Formula	Space group	Functional	Remark	Result
Nb₂F₉	C2	r2SCAN	-	cell volume V (22 atoms) 354.0 Å³
In2AlGa5As8	Cm	r2SCAN	-	cell volume V 773.1 Å³; number of formula units Z 2; volume per atom 24.16 Å³
Au₂Al₂Se₃Te	C2	LDA	-	cell volume V 387.3 Å³; number of formula units Z 2
lithium metatantalate	P4/mbm	PBE	-	cell volume V (10 atoms) 116.3 Å³; volume per atom 11.63 Å³
L12 Pd3Sn	Pm-3m	PET-OMAD-S (machine-learned potential)	-	cell volume V (Z = 1) 62.67 Å³
YBeCl	P3̄m1	r²SCAN+rVV10	-	cell volume V 127.9 Å³; number of formula units Z 2
HfNiP	Pnma	SevenNet-0 (machine-learned potential)	-	cell volume V 166.6 Å³; number of formula units Z 4; volume per atom 13.88 Å³
YTiSbO6	P312	r2SCAN	-	cell volume V 112.5 Å³; number of atoms in the cell 9
K₃Co₄O₈	P4̄	r²SCAN+U	-	cell volume V (15 atoms) 239.7 Å³
Pr₂Zn₃Ge₆	Cmcm	r²SCAN+rVV10	-	cell volume V (Z = 4) 865.0 Å³
MgSiP2O8	Amm2	MACE-MPA-0+D3(BJ) (machine-learned potential)	-	cell volume V 245.4 Å³; number of atoms in the cell 24
copper monochloride	I4₁/amd	r2SCAN	-	cell volume V 341.9 Å³; number of atoms in the cell 16
CsRb₂LuCl₆	Fm3̄m	r²SCAN0	-	cell volume V (40 atoms) 1557 Å³
K₂MoF₅	P4/mmm	HSE06	not the ground state; doubtful: two programs disagree under PBEsol	cell volume V 157.0 Å³; number of atoms in the cell 8
tungsten hemicarbide	P3̄1m	MACE-MPA-0 (machine-learned potential)	-	cell volume V 114.7 Å³; number of atoms in the cell 9
V₅Al₂C₃	R3̄m	r2SCAN	-	cell volume V (hexagonal axes) 337.5 Å³; number of atoms in the cell 30; volume per atom 11.25 Å³
Mo₄Ni₃Al₅B₄	I4̄m2	r2SCAN	-	cell volume V 366.7 Å³; number of formula units Z 2
Cr₂Ge	I4/mcm	r2SCAN	-	cell volume V (12 atoms) 183.2 Å³
Cs₂CaH₄	I4/mmm	r2SCAN	-	cell volume V 328.6 Å³; number of formula units Z 2
Ti	P6/mmm	SevenNet-l3i5 (machine-learned potential)	-	cell volume V 51.04 Å³; number of atoms in the cell 3
ZnSnGeO₅	Pnnm	r2SCAN	-	cell volume V (32 atoms) 439.0 Å³
Rb₅CuSb₂	R3̄m	PBEsol	-	cell volume V (hexagonal axes, 24 atoms) 927.2 Å³; volume per atom 38.64 Å³
Mo2N	I41/amd	HSEsol	-	cell volume V 138.5 Å³; number of formula units Z 4
SiAs₁₂O₂₀	I4̄	HSEsol	-	cell volume V 1158 Å³; number of atoms in the cell 66; volume per atom 17.55 Å³
Mg2CdZnO4	R3m	vdW-DF	-	cell volume V (hexagonal axes) 268.1 Å³; number of formula units Z 3; volume per atom 11.17 Å³
IrPtNiSi₃	R3m	r2SCAN	-	cell volume V (hexagonal axes, 18 atoms) 267.7 Å³; volume per atom 14.87 Å³
PbCdO₃	R3̄	r²SCAN+rVV10	-	cell volume V (hexagonal axes, 30 atoms) 414.9 Å³
PbSiGe₂	R3m	PBE	-	cell volume V (hexagonal axes, Z = 3) 327.5 Å³
Ir₂RhCu₂₁	P2/m	PET-OMat-S (machine-learned potential)	-	cell volume V 293.0 Å³; number of formula units Z 1; volume per atom 12.21 Å³
plumbic oxide	Fm3̄m	r2SCAN	-	cell volume V (12 atoms) 150.5 Å³
Be8Hf9Te8	Pmm2	r²SCAN+rVV10	-	cell volume V (25 atoms) 505.8 Å³; volume per atom 20.23 Å³
Sc₄VC₄Br	R3̄m	r2SCAN	-	cell volume V (hexagonal axes) 403.2 Å³; number of atoms in the cell 30